Calculated properties

DFT (r2SCAN) run on cubic MgCu3Zn3 (space group I-43m) finished: unit-cell volume (56 atoms) = 781.8 Å³
hybrid DFT (HSE06) run on orthorhombic Ba2Ga2O5 (space group Imma) finished: unit-cell volume (36 atoms) = 518.4 Å³, volume per atom = 14.40 Å³
r²SCAN+U run on rhombohedral FeB2O4 (space group R-3) finished: unit-cell volume (hexagonal axes, 126 atoms) = 1087 Å³
DFT (r2SCAN) run on orthorhombic TiO (space group Pmmn) finished: unit-cell volume (Z = 10) = 213.8 Å³, volume per atom = 10.69 Å³
DFT (r2SCAN) run on tetragonal Mg2ZnCdS3Se (space group P4/mmm) finished: unit-cell volume = 150.6 Å³, number of formula units Z = 1
DFT (PBE) run on monoclinic WTiV2O8 (space group P2/m) finished: unit-cell volume (12 atoms) = 127.9 Å³
DFT (r2SCAN) run on TiNbMoPt (space group F-43m) finished: unit-cell volume = 256.9 Å³, number of formula units Z = 4
DFT (PBEsol) run on trigonal SrCaCd4Sb4 (space group P-3m1) finished: unit-cell volume = 288.0 Å³, number of formula units Z = 1
PBE0 run on RbK3Nb3SbO12 (space group Cm) finished: unit-cell volume = 510.4 Å³, number of formula units Z = 2
PET-MAD-S 1.6 (machine-learned potential) run on face-centered cubic Ir finished: unit-cell volume = 57.18 Å³, number of atoms in the cell = 4
DFT (PBEsol) run on Mg2HgZnS4 (space group Pm) finished: unit-cell volume = 178.6 Å³, number of formula units Z = 1
rVV10 run on trigonal W2VSe4Te2 (space group P3m1) finished: unit-cell volume = 212.4 Å³, number of atoms in the cell = 9
hybrid DFT (HSE06) run on HgTiO3 (space group R-3) finished: unit-cell volume (hexagonal axes) = 369.0 Å³, number of atoms in the cell = 30
DFT (PBEsol) run on monoclinic Ta2NbOs3Rh6 (space group C2/m) finished: unit-cell volume = 345.0 Å³, number of formula units Z = 2
optPBE-vdW run on In7N2PAs4 (space group Imm2) finished: unit-cell volume = 699.2 Å³, number of atoms in the cell = 28, volume per atom = 24.97 Å³
DFT (PBE) run on trigonal Al4In4Sb5As3 (space group P3m1) finished: unit-cell volume = 490.6 Å³, number of formula units Z = 1, volume per atom = 30.66 Å³